DFT results

beta-Si<sub>3</sub>N<sub>4</sub>, (Ti<sub>Si</sub>–Mg<sub>Si</sub>) defect complex
functional: PBE0
E<sub>b</sub> for Mg<sub>Si</sub><sup>0</sup> + Ti<sub>Si</sub><sup>0</sup> → (Mg<sub>Si</sub>–Ti<sub>Si</sub>)<sup>0</sup> (positive means attraction): 0.64 eV
E<sub>b</sub> for Mg<sub>Si</sub><sup>-</sup> + Ti<sub>Si</sub><sup>0</sup> → (Mg<sub>Si</sub>–Ti<sub>Si</sub>)<sup>-</sup> (positive means attraction): 0.10 eV
E<sub>b</sub> for Mg<sub>Si</sub><sup>2-</sup> + Ti<sub>Si</sub><sup>0</sup> → (Mg<sub>Si</sub>–Ti<sub>Si</sub>)<sup>2-</sup> (positive means attraction): 0.18 eV

C<sub>16</sub>H<sub>18</sub>Br<sub>2</sub>N<sub>2</sub>Zn (space group P2<sub>1</sub>/m)
functional: r²SCAN+rVV10 shifted to the HSE06 gap
calculated absorption onset energy minus bandgap: 0.38 eV
energy at which direct absorption first reaches 10 per micrometre: 3.18 eV
589 nm absorption coefficient due to k-conserving transitions: 0.00 per μm
ideal PCE at 0.5 μm absorber thickness (direct transitions only): 4.6 %

CuGaO<sub>2</sub> (space group I-42d)
functional: r2SCAN
imaginary part of the interband dielectric function at 0.5 eV: 10
imaginary part of the interband dielectric function at 0.75 eV: 8.4
imaginary part of the interband dielectric function at 1 eV: 4.1
imaginary part of the interband dielectric function at 1.25 eV: 3.1
imaginary part of the interband dielectric function at 1.5 eV: 2.3
imaginary part of the interband dielectric function at 2 eV: 1.5

BaMgIrSi (space group P4/nmm)
functional: r2SCAN
Ba 5p electron count per atom (filled states): 6.0
Ba 5p-band center vs. E<sub>F</sub> (occupied states): -14.01 eV
Ir 5d electron count per atom (filled states): 8.2
Ir 5d-band center vs. E<sub>F</sub> (occupied states): -3.35 eV
Si 3p electron count per atom (filled states): 3.2
Si 3p-band center vs. E<sub>F</sub> (occupied states): -3.40 eV